KPb$_{2}$Cl$_{5}$ [P2$_{1}$/c] by r2SCAN (remark: it relaxed far from the starting structure; the highest of several in any direction) -> longitudinal optical phonon frequency at the Γ point 227 cm^-1